Calculated properties

[PBEsol+DMFT] Co3Ti (space group I4/mmm, #139): Sommerfeld constant = 20.480 mJ/(mol K²)
[PBEsol+DMFT] Al5Ni2Nb (space group I4/mmm, #139): Sommerfeld constant = 5.136 mJ/(mol K²)